{"compound": "In₆AlPAs₆", "space_group": "Imm2, No. 44", "system": "silicon-for-arsenic substitution (Si_{As}) (site 3 of 3), 1/12 substitution", "method": "PBEsol", "remark": "doubtful", "total spin magnetic moment of the cell [μ_B]": 0.296, "maximum site-projected spin moment [μ_B]": 0.040}
{"compound": "ZnScInS3", "space_group": "Cmcm", "method": "r²SCAN", "bulk modulus B0 [GPa]": 36}